{"formula": "Ni26Pt5AuSnGe30B", "sg": "Pm", "case": "slab: large", "xc": "DFT-r2SCAN", "adsorption energy of H2O calculated with the r²SCAN functional [eV]": -0.53}